Computed values

crystal & space group & system & theory & remark & result \\
\hline
rhombohedral Sn4Rh2Mg & No. 166 & - & DFT (r2SCAN) & - & formation energy from the elements -0.4 eV/atom \\
monoclinic MnC2N2SeS & No. 8 & - & G0W0+BSE & not the ground state & electron–hole binding energy of the lowest direct excitonic state 0.744 eV; lowest bright exciton energy 4.886 eV; refractive index at 589 nm including excitonic effects 1.980 \\
tetragonal CdHgMg2S4 & No. 121 & point defect Vac_S, Δμ at the growth limit of lowest defect ΔH_f & r²SCAN with HSE06 band edges & further charges may be stable & formation energy ΔE_f with the Fermi level at the center of the bandgap 2.12 eV \\
monoclinic Os2La2Ge2C & No. 12 & - & DFT (r2SCAN) & - & average partial charge on lanthanum by Bader partitioning 1.56 e; average partial charge on osmium by Bader partitioning -0.57 e; average partial charge on germanium by Bader partitioning -0.43 e; average partial charge on carbon by Bader partitioning -1.13 e \\
monoclinic K4H2ClBr & No. 10 & pressure: 2 GPa & DFT (r2SCAN) & - & d_max from K to its first coordination shell 3.119 angstrom; volumetric change -10.33 % \\
amorphous Si0.82B0.18O1.27N0.42 & - & - & r²SCAN+rVV10 & a learned potential made the glass; the cells have voids & clamped-ion relative permittivity 2.58; ε_s 4.83 \\
red mercury diiodide & - & - & r²SCAN+rVV10 & - & vib. free energy (50 K) 9 meV atom⁻¹; vib. free energy (100 K) -5 meV atom⁻¹; vib. free energy (200 K) -47 meV atom⁻¹; vib. free energy (298 K) -102 meV atom⁻¹; vib. free energy (600 K) -314 meV atom⁻¹; vib. free energy (1000 K) -656 meV atom⁻¹ \\
C24H20Si & P-421c & -1% biaxial strain in the (110) plane & HSE06+D3 & - & strain energy 0.168 meV atom⁻¹; average in-plane stress (tensile positive) -0.175 GPa \\
orthorhombic caesium tetrabromozincate (Cs2ZnBr4) & No. 62 & - & r²SCAN+rVV10 & - & hull distance 0.0 meV atom⁻¹; cohesive energy per atom 2.99 eV/atom; density 4.20 g cm⁻³ \\
monoclinic strontium tellurite (SrTeO3) & No. 14 & at 600 kelvin & DFT (r2SCAN) & - & lattice heat conductivity 1.1 W/m-K; lattice thermal conductivity without isotope scattering 1.2 W/m-K; lattice thermal conductivity including grain-boundary scattering (100 nm grains) 1.0 W/m-K; lattice thermal diffusivity α_L 0.51 mm²/s; isochoric heat capacity Cv 2.26 MJ/(m³ K); specific-heat-weighted anharmonic phonon linewidth in percent of frequency 7.6 \\
cubic rubidium silver bismuth chloride (Rb2AgBiCl6) & No. 225 & at the lattice parameters of Cs2AgBiCl6 & DFT (r2SCAN) & - & harmonic mean of the directional hole effective masses 0.436 mₑ \\
hexagonal Sn3Gd5 & No. 193 & - & DFT (r2SCAN) & - & shortest Gd–Sn bond length 3.10 angstrom; closest Gd–Gd contact distance 3.28 angstrom \\
monoclinic Ba5Bi2O11 & No. 5 & - & DFT (r2SCAN) & - & average atomic basin volume of barium from Bader analysis 23.9 Å³; average atomic basin volume of bismuth from Bader analysis 12.5 Å³; average atomic basin volume of oxygen from Bader analysis 15.1 Å³ \\
orthorhombic Au3AgSr4 & No. 25 & - & DFT (r2SCAN) & - & ε_2^inter(0.5 eV) 18; ε_2^inter(0.75 eV) 35; ε_2^inter(1 eV) 28; ε_2^inter(1.25 eV) 17; ε_2^inter(1.5 eV) 12; ε_2^inter(2 eV) 7.1 \\
hexagonal GaZnLa3Se7 & No. 173 & - & r²SCAN+rVV10 & - & shear elastic modulus 25.5 GPa; Young modulus 65.8 GPa; Poisson's ratio ν 0.29; density 5.90 g cm⁻³; bulk modulus 52.5 GPa; universal elastic anisotropy (A_U) 0.83 \\
monoclinic Ca2NaIO6(010) & No. 14 & terminated by O over O & DFT (r2SCAN) & - & specific surface energy 1.0 J/m2 \\
monoclinic In2NiSr2 & No. 12 & - & DFT (r2SCAN) & - & shear elastic modulus 17.2 GPa; Young modulus 44.8 GPa; Poisson's ratio ν 0.30; density 5.37 g cm⁻³; bulk modulus 37.7 GPa; universal elastic anisotropy (A_U) 0.85 \\
NaSnGaF6 & P3 & on the lattice of InSnGaF6 & hybrid DFT (HSE06) & - & computed energy gap 5.3 eV \\
monoclinic Hf8ON2(001) & No. 12 & - & r²SCAN+rVV10 & - & specific surface energy 2.1 J/m2 \\
hexagonal Ti6BSb2 & No. 189 & - & rev-vdW-DF2 & - & density of states within about 0.2 eV of the Fermi energy 0.489 states/eV per atom \\
orthorhombic Al3GaIr2 & No. 26 & - & DFT (r2SCAN) & - & unscreened plasma frequency 4.63 eV; Fermi-surface rms average of v_F 7.34 ×10⁵ m/s; ρ·λ 17.6 ×10⁻¹⁶ Ω m²; smallest intraband plasma frequency 3.21 eV; maximum Drude plasma frequency 6.60 eV; resistivity × MFP along the best axis 9.24 ×10⁻¹⁶ Ω m² \\
orthorhombic La3SiN4F & No. 62 & at 600 kelvin & DFT (r2SCAN) & - & frequency at which the normalised accumulated lattice thermal conductivity for 100 nm crystallites reaches 50% 61 cm⁻¹; frequency at which the normalised accumulated lattice thermal conductivity for 100 nm crystallites reaches 90% 417 cm⁻¹ \\
tetragonal ZnMgSrBa & No. 99 & - & DFT (r2SCAN) & - & V_zz(Ba) -3.33 ×10²¹ V/m²; η_Q(Ba) 0.00; magnitude of e²qQ/h at the Ba site 19.0 MHz; highest pure quadrupole resonance frequency of barium 9.50 MHz; V_zz(Sr) 1.08 ×10²¹ V/m²; η_Q(Sr) 0.00 \\
Fd-3m ZnGa2O4(100) on I-42d CdSnAs2(100) & - & - & r²SCAN+rVV10 & - & minimum distance across the interface d_min 2.17 angstrom \\